First-principles data

| formula | symmetry | theory | result |
|---|---|---|---|
| TiTeS | P2$_1$/m | r2SCAN+D4 | unit cell volume (Z = 2) 148.0 Å³; volume per atom 24.67 Å³ |
| LaMgBeH$_7$ | Cm | r2SCAN | volume of the unit cell (Z = 2) 201.4 Å³ |
| Ni$_2$FeO$_4$ | Fd$\bar{3}$m | r2SCAN+U | unit-cell volume 563.4 Å³; number of atoms in the cell 56; volume per atom 10.06 Å³ |
| Na$_2$ZrWCl$_6$ | P$\bar{3}$m1 | optB88-vdW | cell volume (Z = 1) 237.3 Å³; volume per atom 23.73 Å³ |
| Nb$_3$Mo$_2$CrC$_2$N$_4$ | Cm | HSE06 | conventional cell volume 242.8 Å³; number of formula units Z 2 |
| Sr$_2$IrPd$_3$As$_4$ | P$\bar{4}$m2 | r2SCAN | volume of the unit cell 197.2 Å³; number of formula units Z 1; volume per atom 19.72 Å³ |
| Tl$_2$SeBr$_6$ | I4/m | HSEsol | volume of the unit cell (18 atoms) 542.0 Å³ |
| Ni$_3$Al$_4$ | C2/m | PBEsol | unit cell volume (Z = 2) 196.4 Å³ |
| Ca2Y4SO7 | R3m | SevenNet-0 (machine-learned potential) | volume of the conventional unit cell (hexagonal axes, 42 atoms) 719.1 Å³ |
| α-GeSe | - | LDA | conventional cell volume 172.0 Å³; number of atoms in the cell 8 |
| CaLa | P4/nmm | r2SCAN | conventional cell volume 164.3 Å³; number of atoms in the cell 4; volume per atom 41.08 Å³ |
| CsCdP$_3$O$_9$ | Pnma | r2SCAN | unit cell volume (56 atoms) 919.5 Å³ |
| GaAlBN$_3$ | Cm | rev-vdW-DF2 | cell volume V (Z = 4) 226.6 Å³; volume per atom 9.440 Å³ |
| Cu2Au4O3 | P42/nnm | r2SCAN | cell volume (Z = 2) 285.7 Å³ |
| K$_3$Ag$_2$CoF$_9$ | P$\bar{1}$ | r2SCAN+U | unit cell volume 229.2 Å³; number of atoms in the cell 15; volume per atom 15.28 Å³ |
| Hf3Cr2Ga3 | P63/mcm | PBE | volume of the unit cell (16 atoms) 268.8 Å³ |
| CaPdO$_3$ | Pnma | r2SCAN | conventional cell volume 228.6 Å³; number of formula units Z 4; volume per atom 11.43 Å³ |
| Lu4O5 | Pbca | r2SCAN | cell volume V 1118 Å³; number of atoms in the cell 72 |
| ScAgTe2 | P-421m | PET-OMAD-S (machine-learned potential) | conventional cell volume 203.1 Å³; number of formula units Z 2 |
| La$_2$MnPN$_2$ | P4/mmm | r2SCAN | unit cell volume 103.6 Å³; number of atoms in the cell 6; volume per atom 17.26 Å³ |
| ZrPt2SSe5 | P3m1 | rVV10 | volume of the unit cell 204.1 Å³; number of formula units Z 1 |
| Ta$_3$Nb$_2$VAsP$_5$ | Cm | MACE-MPA-0 (machine-learned potential) | cell volume V 370.9 Å³; number of formula units Z 2; volume per atom 15.45 Å³ |
| Li5Fe7O12 | C2 | r2SCAN+U | volume of the conventional unit cell (Z = 2) 435.8 Å³ |
| GeSi2N4 | P21/m | r2SCAN | unit cell volume 154.1 Å³; number of atoms in the cell 14 |